We ran r2SCAN+rVV10 on TaCr2S6 in C2/m, #12 and found that its unit cell volume (Z = 2) is 334.1 Å³.

When Na2Cd2O3 in P21/c, #14 is calculated with r2SCAN, the volume of the unit cell (Z = 2) is 213.5 Å³ and the volume per atom is 15.25 Å³.

When LuAl(BO3)2 in R-3, #148 is calculated with r2SCAN, the unit cell volume (hexagonal axes) is 284.4 Å³, the number of formula units Z is 3 and the volume per atom is 9.480 Å³.

When CoNi2Zn in P4mm, #99 is calculated with r2SCAN, the unit cell volume (4 atoms) is 44.81 Å³ and the volume per atom is 11.20 Å³.

When LaAu2In2 in I4/mmm, #139 is calculated with PBEsol, the unit cell volume (10 atoms) is 234.0 Å³.

We ran r2SCAN+rVV10 on ThSnF8 in P4bm, #100 and found that its volume of the unit cell (Z = 2) is 298.4 Å³ and its volume per atom is 14.92 Å³.

We ran GFN1-xTB (tight binding) on InGaP2 in Cmmm, #65 and found that its volume of the unit cell is 407.2 Å³ and its number of formula units Z is 4.

When K3Ag3Sb2 in R-3m is calculated with r2SCAN, the unit cell volume (hexagonal axes) is 745.4 Å³ and the number of formula units Z is 3.

We ran r2SCAN on MgGaF5 in C2/c, #15 and found that its conventional cell volume is 330.4 Å³, its number of atoms in the cell is 28 and its volume per atom is 11.80 Å³.

We ran PBEsol on InGaPSb in P3m1, #156 and found that its volume of the unit cell is 107.9 Å³ and its number of atoms in the cell is 4.

We ran r2SCAN on Ni4CdB4 in Immm, #71 and found that its volume of the conventional unit cell (54 atoms) is 500.6 Å³ and its volume per atom is 9.270 Å³.

We ran PBEsol on LaCoBi2 in P4/nmm, #129 and found that its unit cell volume is 200.7 Å³, its number of formula units Z is 2 and its volume per atom is 25.09 Å³.